Calculated properties

molybdic anhydride-II [P2₁/m] (for T = 600 K) was studied in r2SCAN+rVV10, where its κ_lat (a axis) equals 5.9 W/mK, its lattice contribution to the b-axis thermal conductivity equals 6.9 W/mK and its c-axis lattice thermal conductivity equals 1.8 W/mK.

AgAu₂F₈Tl [I-4] was studied in DFT-r2SCAN, where its E_above_hull equals 57 meV atom⁻¹, its atomization energy per atom equals 2.96 eV per atom, its theoretical density equals 7.67 g/cm3 and its formation energy with SOC equals -1.390 eV per atom.

Within r2SCAN+rVV10 with HSE06 band edges, bromine substituting for selenium (BrSe) in orthorhombic diantimony triselenide [Pnma] (4c site (0.21, 0.25, 0.31)) is found to have a (-/+) level relative to the valence band maximum of 1.16 eV and a (-/+) level's depth below the conduction band minimum of 0.25 eV.

Within DFT-r2SCAN, Ge₂MnZr [Pbam] is found to have a C44 of 78.9 GPa, a C55 of 94.4 GPa and a C66 of 81.1 GPa.

Within DFT-r2SCAN, cuprous phosphate [P-3m1] is found to have a copper phonon band centre of 125 cm^-1, a phosphorus phonon band centre of 617 cm^-1 and an oxygen phonon band centre of 481 cm^-1.

indium trifluoride [R-3c] was studied in DFT-HSE06, where its optical permittivity ε_opt equals 2.15, its refractive index equals 1.47, its optical birefringence equals 0.015, its sub-bandgap reflectance equals 0.036 and its electronic part of the polarisability (αel) equals 3.91 Å³ per formula unit. As measured, InF3 (R-3c) has a refractive index of 1.453 (at 589 nm).

C22H16N2O2 [P-1] was studied in r2SCAN+rVV10, where its bulk modulus equals 18 GPa.

Within DFT-r2SCAN, InLaPdRh [P-3m1] is found to have an abs. cross section per particle volume (small sphere in water, 400–700 nm) of 20 μm²/μm³ and an abs. cross section per particle volume (small sphere in water, 700–1350 nm) of 6.0 μm²/μm³.

Within r2SCAN + spin-orbit coupling, AlNi₃Pt₄ [I4/mmm] is found to have a spin-only saturation magnetization μ₀M_s of 0.37 T.

Within DFT-r2SCAN, CoGaIrNb [I-4m2] is found to have a bulk modulus of 241 GPa.

Within TM, a neutral zinc monovacancy (VZn) in Al₂CuYZn [I4mm] (25-atom host supercell, chemical potentials taken from the elemental phases) (remark: doubtful: it includes the strain energy of another functional's geometry) is found to have a formation energy of 1.59 eV.

Within DFT-r2SCAN, CZSiS [Ama2] is found to have a me* of 0.24 mₑ.

Within DFT-r2SCAN, Ge₂S₁₄Y₆Zn [P3] is found to have a bulk modulus of 64 GPa.

The 193Ir Mössbauer spectrum of CaIrP [I41md] was studied in DFT-r2SCAN, where its Ir Mössbauer isomer shift with respect to iridium metal equals 0.89 mm/s.

Within r2SCAN+rVV10, K₂S₆Sc₂U [C2/m] is found to have a number of 3p electrons per potassium atom in filled states of 6.0, a barycentre of the filled part of the K 3p band referenced to the valence band edge Ev of -14.09 eV, a number of 3d electrons per scandium atom in filled states of 1.6, a number of 6d electrons per uranium atom in filled states of 2.4, a number of 5f electrons per uranium atom in filled states of 2.9 and a barycentre of the filled part of the U 5f band referenced to the valence band edge Ev of -0.74 eV.

Within DFT-r2SCAN, Sc2ZrOs3Si3 [Amm2] is found to have a ρλ product along the least favorable axis of 85.9 ×10⁻¹⁶ Ω m² and a transport spin polarization of 10 %.